Simulation summary

r2SCAN+rVV10 run on TaH6C2O2Br3 [P-1] finished: effective electron mass at 9° to the [1−1−1] direction = 14 m_e, effective electron mass at 25° to the [101] direction = 19 m_e, electron effective mass m* along a direction tilted 24° from the reciprocal axis b* = 38 m_e
HSE06 + spin-orbit coupling run on NASICON-type AgZr2(PO4)3, electrons (remark: The electrons are so heavy that they may hop rather than move in bands, which the calculation assumes) finished: highest power factor normalised by the relaxation time at room temperature = 7.9 ×10¹⁰ W/(m K² s), highest power factor normalised by the relaxation time at 600 K = 9.0 ×10¹⁰ W/(m K² s), highest power factor normalised by the relaxation time at 900 K = 10 ×10¹⁰ W/(m K² s)
r2SCAN run on Fe5B2 [C2/c], (31-1) facet finished: surface energy γ = 2.66 J m⁻²
r2SCAN run on D024 TiPt3 [P6_3/mmc] finished: a = 5.556 Å, lattice constant c = 9.047 Å, density ρ = 17.39 g/cc, ⟨d_NN⟩ = 2.773 Å, shortest Ti nearest-neighbour distance = 2.773 Å, d_max from Ti to its first coordination shell = 2.778 Å [measured: a = 5.52, c = 9.029 Å (D0_24, Ni3Ti type)]
r2SCAN+rVV10 run on Fm-3m TiN(100) on P-4m2 AlInP2(100) [zincblende (110)] (remark: this method failed a lab check: work of separation) finished: interfacial work of separation = 0.850 J m⁻²
RS-DDH run on Al3As2Sb [P3m1] finished: computed band gap E_g = 1.28 eV
PET-OMat-S (machine-learned potential) run on Sb2Te3 [I4_1md] finished: lowest optical phonon frequency at Γ (imaginary shown as negative) = -34.26 cm-1
r2SCAN run on MgHg5Te6 [P3m1], +0.5% uniaxial strain along [11-20] finished: cell volume per atom = 35.4 Å^3/atom